DFT results

compound	space group	system	theory	maximum distance from O to its first-shell neighbors [Å]	mean transverse strain ε_trans [%]
hafnium(IV) oxide	Pca21, #29	[010] axis strained uniaxially by -2.4%	DFT (PBEsol)	2.217	0.689